First-principles data

| Crystal | Symmetry | Functional | Remark | Magnetic moment per formula unit [μB] |
|---|---|---|---|---|
| CoNi | R-3m | DFT (LDA) | - | 2.19 |
| Cs2Cu3Se4 | C2/m, monoclinic | DFT (r2SCAN) | - | 0.00 |
| BaCd2Eu | Fm-3m, cubic | DFT (r2SCAN) | - | 0.00 |
| CeBeB | P-62m | DFT (r2SCAN) | - | 0.00 |
| GaZn3 | Pm-3m, cubic | DFT (r2SCAN) | - | 0.00 |
| N16Pa15W | Im-3m, cubic | DFT (r2SCAN) | - | 0.00 |
| H6PrY | P4/mmm, tetragonal | DFT (PBEsol) | another spin order may be lower | 2.10 |
| CuF6Pa | R-3, rhombohedral | r2SCAN+rVV10 | - | 0.00 |
| DyMn2Si2 | I4/mmm, tetragonal | DFT (r2SCAN) | 4f moments left out | 0.00 |
| As2NiSrV | I-4m2, tetragonal | DFT (r2SCAN) | other calculations of this phase find no net moment | 1.16 |
| SrNi2Cd | Pmma | DFT (r2SCAN) | the magnetic order is undecided | 0.29 |
| NO2RbZr2 | P6_3/mmc, hexagonal | DFT (r2SCAN) | - | 0.00 |
| CuF6KNaRb | F-43m, cubic | vdW-DF2 | another spin order may be lower | 2.0 |
| trisodium niobate | C2, monoclinic | DFT (r2SCAN) | - | 0.00 |
| Cu2MgO14P4Zn | C2, monoclinic | DFT (r2SCAN) | doubtful: two programs disagree under PBEsol; another spin order may be lower | 2.00 |
| Na2Nb4O11 | P1 | DFT (r2SCAN) | - | 0.00 |
| KNb2O6Sr | P4/mmm, tetragonal | r2SCAN+rVV10 | - | 0.00 |
| Co3Fe | P4/mmm, tetragonal | PBEsol+SOC | not the ground state | 3.71 |
| CaCuO2 | P4/mmm, tetragonal | r2SCAN+rVV10 | - | 0.00 |
| Sc2Te4Ti | Cmmm, orthorhombic | hybrid DFT (HSE06) | another spin order may be lower | 1.64 |
| ClScSe | P3m1, trigonal | rev-vdW-DF2 | - | 0.00 |
| CsLiPbTe2 | I-4m2, tetragonal | DFT (r2SCAN) | - | 0.00 |
| AgCu2Ir | P-3, trigonal | DFT (r2SCAN) | - | 0.00 |
| K3La2PaSe6 | C2/m, monoclinic | r2SCAN+rVV10 | - | 0.00 |